DFT results

compound & space group & case & theory & remark & electron effective mass [m_e] \\
\hline
HgHCl & P1, triclinic & - & optB88-vdW & - & 0.66 \\
EuZnCl$_{4}$ & I4$_{1}$/a, tetragonal & - & r2SCAN+rVV10 & - & 0.48 \\
Ba2SrMgSe2S2 & Pm & 3 + 3 superlattice & HSE06 & - & 0.44 \\
C19H12ClF3O3 & P-1 & - & r2SCAN+rVV10 & - & 16.00 \\
C$_{8}$H$_{8}$N$_{2}$O$_{2}$S$_{4}$Zn & P$\bar{1}$, triclinic & - & r2SCAN+rVV10 & - & 7.00 \\
CsAg$_{3}$Ca$_{4}$F$_{12}$ & Im$\bar{3}$, cubic & - & r²SCAN & - & 0.63 \\
PbCd$_{2}$SeS$_{2}$ & Cm, monoclinic & - & rev-vdW-DF2 & doubtful & 0.49 \\
ScAl$_{7}$N$_{8}$ & Cm, monoclinic & - & r²SCAN & - & 0.32 \\
Li$_{2}$FeWO$_{6}$ & P1, triclinic & - & r2SCAN+U & - & 1.70 \\
Ga$_{8}$PAs$_{5}$Sb$_{2}$ & R3m, rhombohedral & - & HSE06 & - & 0.06 \\
Pb$_{5}$Se$_{4}$Te & R3m, rhombohedral & - & r²SCAN & - & 0.63 \\
NaHf2N3 & P-3m1 & - & BEEF-vdW & - & 0.65 \\
ScNbO4 & C2/c & - & r2SCAN+D3(BJ)-ATM & - & 1.55 \\
Ba$_{3}$V$_{2}$O$_{7}$ & I4/mmm, tetragonal & - & r2SCAN+U & - & 4.10 \\
Ba$_{3}$As$_{2}$O$_{2}$Se$_{6}$ & P$\bar{3}$m1, trigonal & - & MS1 & - & 0.34 \\
Rb$_{2}$Al$_{2}$BiAsH$_{2}$ & Pc, monoclinic & superlattice period 2 + 2 & PBEsol & - & 0.12 \\
CsNaPbF$_{6}$ & P312, trigonal & - & PBEsol & - & 1.24 \\
Al$_{4}$PAsSb$_{2}$ & P3m1, trigonal & - & r²SCAN & - & 0.24 \\
ScPaTe4 & C2/m & - & r2SCAN+rVV10 & - & 10.00 \\
BaCa$_{2}$SbP & P4mm, tetragonal & - & r2SCAN+rVV10 & - & 0.53 \\
C$_{4}$H$_{4}$O$_{6}$Pb & P2$_{1}$2$_{1}$2$_{1}$, orthorhombic & - & r2SCAN+rVV10 & - & 2.00 \\
CS14 & R-3m & at 0.5 GPa & HSE06+D3 & - & 0.60 \\
GeSe$_{2}$ & P3$_{1}$21, trigonal & - & WC & - & 0.46 \\
K$_{2}$RaSnPo$_{4}$ & I$\bar{4}$2m, tetragonal & - & r2SCAN+rVV10 & - & 0.34 \\
Cs2RhCl6 & Fm-3m & - & r2SCAN+rVV10 & - & 5.00 \\
Rb$_{3}$WH$_{7}$ & Fmm2, orthorhombic & - & r²SCAN & - & 2.00 \\
Gd(OH)Se & P2$_{1}$/m, monoclinic & - & r²SCAN & - & 4.90 \\
Cd$_{3}$PbSTe$_{3}$ & P3m1, trigonal & - & LDA & - & 0.25 \\
wolframite-type GaTaO$_{4}$ & - & - & MN15-L & - & 0.91 \\
Tl$_{3}$Cd$_{2}$SnF$_{9}$ & P$\bar{3}$m1, trigonal & - & r²SCAN & - & 1.20 \\
CsNaGa$_{2}$H$_{8}$ & R$\bar{3}$, rhombohedral & - & r²SCAN & - & 0.64 \\
RbLiCaTe$_{2}$ & I$\bar{4}$m2, tetragonal & - & optPBE-vdW & - & 0.61 \\